Simulation summary

Q: What does DFT-r2SCAN give for ZnGaAl (Amm2)?
A: The reflectance (450 nm) is 86 %, the reflectance (550 nm) is 85 %, the reflectance (633 nm) is 82 % and the reflectance (650 nm) is 82 %.

Task: estimate the DFT-r2SCAN result for SrCuZnSi2 (I-4m2).
Answer: mean Bader charge (Sr) 1.35 e, mean Bader charge (Cu) -0.21 e, mean Bader charge (Zn) 0.08 e and mean Bader charge (Si) -0.61 e

Task: estimate the DFT-PBEsol result for MnPd5 (P-62m) (remark: not the ground state).
Answer: elastic constant C13 132.4 GPa, elastic constant C33 293.0 GPa, elastic constant C44 49.46 GPa, largest spin moment on one atom 3.954 μB, Poisson's ratio (Hill average) 0.369 and longitudinal speed of sound in a polycrystal 4.761 km/s

Task: estimate the DFT-r2SCAN result for Ba6YCu3O11 (Cm).
Answer: log moment slope with log volume 2.56 and hydrostatic bulk modulus 82.1 GPa

Q: What does DFT-r2SCAN give for FeTi3S6 (R-3)?
A: The shear modulus is 50.2 GPa, the Young's modulus is 120 GPa, the Poisson ratio is 0.20, the density is 3.70 g/cm³, the hydrostatic bulk modulus is 66.5 GPa and the universal anisotropy index is 0.21.

Task: estimate the DFT-PBEsol result for neutral N at an interstitial site in Y2MnNi4P3 (P-4m2) (supercell of 40 atoms).
Answer: density of states within about 0.4 eV of the Fermi level 0.577 states/eV per atom, spin polarisation near the Fermi level 4.23 %, net spin moment of the cell 14.45 μB and largest spin moment on one atom 3.051 μB

Task: estimate the r2SCAN+rVV10 result for the 121Sb Mössbauer spectrum of Mg3BiSb (P-1).
Answer: isomer shift against InSb (Sb) 1.34 mm/s, quadrupole coupling (Sb) -1.63 mm/s, field gradient Vzz (Sb) 3.72 ×10²¹ V/m² and field gradient's asymmetry (Sb) 0.20

Task: estimate the DFT-r2SCAN result for the 99Ru Mössbauer parameters of LaRu3Ga2 (P6/mmm).
Answer: isomer shift against Ru metal (Ru) -0.23 mm/s, quadrupole coupling (Ru) -0.52 mm/s, field gradient Vzz (Ru) -6.77 ×10²¹ V/m² and field gradient's asymmetry (Ru) 0.07